Computed values

## BaIn2Al2 (Imm2)
SevenNet-l3i5 (machine-learned potential) results
cell volume V: 272.2 Å³
number of atoms in the cell: 10
volume per atom: 27.22 Å³

## Cd4SSe3 (R3m)
hybrid DFT (HSE06) results
volume of the unit cell (hexagonal axes): 674.0 Å³
number of atoms in the cell: 24

## monoclinic Al5 As4 N1 (Cm, #8)
DFT (PBEsol) results
unit cell volume (Z = 2): 392.1 Å³

## 1T-TaSe2 (P-3m1)
DFT (LDA) results
cell volume V: 61.54 Å³
number of atoms in the cell: 3
volume per atom: 20.51 Å³

## clinopyroxene NaScGe2O6
DFT (r2SCAN) results
volume of the conventional unit cell (40 atoms): 496.8 Å³

## orthorhombic B2 C1 P2 Si1 (Cmc21, #36)
HSE06+D3 results
volume of the conventional unit cell: 260.6 Å³
number of atoms in the cell: 24
volume per atom: 10.86 Å³

## orthorhombic Al1 Mg1 Zn2 (Cmcm, #63)
DFT (r2SCAN) results
unit cell volume (16 atoms): 272.8 Å³

## hexagonal Ca1 Mg3 (P63/mmc, #194)
DFT (PBEsol) results
unit cell volume: 210.2 Å³
number of formula units Z: 2
volume per atom: 26.27 Å³

## cubic Bi1 In4 P3 (P-43m, #215)
PBEsol+D3 results
unit cell volume (Z = 1): 224.4 Å³

## A15 Nb3Ga (Pm-3n)
rSCAN results
conventional cell volume: 138.9 Å³
number of formula units Z: 2

## Zr2N2S (P63/mmc)
DFT (r2SCAN) results
unit cell volume (10 atoms): 145.8 Å³

## tetragonal Mn1 O7 Si2 Sr2 (P-421m, #113)
DFT (r2SCAN) results
volume of the conventional unit cell: 340.8 Å³
number of formula units Z: 2
volume per atom: 14.20 Å³

## monoclinic Li5 O5 V1 (C2/c, #15)
PBE+U results
unit cell volume (44 atoms): 429.4 Å³

## Mg2Ge2SbAs2P (C2)
HSE12 results
cell volume V (16 atoms): 403.0 Å³
volume per atom: 25.19 Å³

## tetragonal As2 Ga4 N1 P1 (P-4m2, #115)
PET-OMAD-S (machine-learned potential) results
unit cell volume (Z = 1): 149.9 Å³
volume per atom: 18.74 Å³

## L12 TiAl3 (Pm-3m)
DFT (PBEsol) results
unit cell volume (Z = 1): 61.59 Å³
volume per atom: 15.40 Å³

## wurtzite AlSb (P63mc)
DFT (PBE) results
unit-cell volume: 120.2 Å³
number of formula units Z: 2

## rhombohedral Ba2 Hf7 O16 (R-3, #148)
DFT (r2SCAN) results
volume of the conventional unit cell (hexagonal axes): 966.8 Å³
number of formula units Z: 3

## post-perovskite calcium ruthenium trioxide
DFT (r2SCAN) results
unit-cell volume (20 atoms): 222.5 Å³

## rhombohedral sodium yttrium oxide (NaYO2) (R3m, #160)
hybrid DFT (HSE06) results
conventional cell volume (hexagonal axes): 171.1 Å³
number of formula units Z: 3

## antiperovskite Ti3AlN
DFT (PBEsol) results
unit cell volume (5 atoms): 68.17 Å³

## rhombohedral Be1 O4 Si1 Zn1 (R-3, #148)
DFT (r2SCAN) results
volume of the conventional unit cell (hexagonal axes, 126 atoms): 1315 Å³
volume per atom: 10.44 Å³

## Hg3B2O6 (R-3c)
PBE+D3(BJ) results
unit-cell volume (hexagonal axes): 936.2 Å³
number of atoms in the cell: 66

## cubic Ag7 O8 (Fm-3m, #225)
DFT (r2SCAN) results
unit cell volume: 961.2 Å³
number of atoms in the cell: 60

## Li4CdGe2Te2Se5 (Cc)
r2SCAN+rVV10 results
conventional cell volume (56 atoms): 1449 Å³

## NaLi2F3 (P2/m)
PET-MAD-S 1.6 (machine-learned potential) results
unit cell volume: 115.1 Å³
number of formula units Z: 2

## rhombohedral Al1 Ga1 O2 (R-3m, #166)
hybrid DFT (HSE06) results
unit cell volume (hexagonal axes): 123.3 Å³
number of formula units Z: 3

## orthorhombic Al3 As2 Sb1 (Immm, #71)
DFT (LDA) results
unit cell volume: 236.0 Å³
number of atoms in the cell: 12
volume per atom: 19.66 Å³

## tetragonal O10 Sr4 V3 (I4/mmm, #139)
SevenNet-0 (machine-learned potential) results
remark: not the ground state
unit-cell volume: 433.7 Å³
number of formula units Z: 2
volume per atom: 12.76 Å³

## orthorhombic Ag6 Mg1 Zn5 (Immm, #71)
DFT (r2SCAN) results
volume of the unit cell (24 atoms): 380.4 Å³

## rhombohedral Ge3 Sc1 Zn2 (R-3m, #166)
DFT (r2SCAN) results
unit cell volume (hexagonal axes): 711.0 Å³
number of atoms in the cell: 36

## rhombohedral Pb2 S1 Se1 (R-3m, #166)
DFT (PBE) results
cell volume V (hexagonal axes): 342.4 Å³
number of atoms in the cell: 12